Q: What does PBEsol give for BaBiO3 (Pm-3m) (wavelength: 633, thickness: 10)?
A: The smallest principal value of ħω_p is 4.01 eV, the plasma frequency anisotropy ω_p,mid/ω_p,max along the principal axes is 1, the spectral width of the transparent region above the lowest plasmon frequency is 0.72 eV, the reflectivity at 633 nm is 3 %, the quasi-static Q_LSPR (−ε_1/ε_2) at 633 nm is 0.00 and the perceptual lightness L* is 37.